{"compound": "In2GaAlS5O", "space_group": "Cm", "method": "SevenNet-l3i5 (machine-learned potential)", "unit cell volume (20 atoms) [Å³]": 399.6}
{"compound": "Hf₂Zr₂Co₄ZnCd", "space_group": "C2", "method": "PET-OMat-S (machine-learned potential)", "conventional cell volume (20 atoms) [Å³]": 326.8}